Simulation summary

According to vdW-DF3-opt2, SnGeS3 (P21/c) has a unit cell volume (Z = 4) of 483.0 Å³.
According to r²SCAN+U, Li4Ti7O16 (Pnnm) has a unit cell volume of 579.4 Å³ and a number of formula units Z of 2.
According to GFN1-xTB (tight binding), In2GaAlN4 (Cm) has a unit cell volume of 236.7 Å³ and a number of atoms in the cell of 16.
According to PET-OMAD-S (machine-learned potential), LaGa2N3 (P-3m1) has a unit cell volume of 71.53 Å³ and a number of atoms in the cell of 6.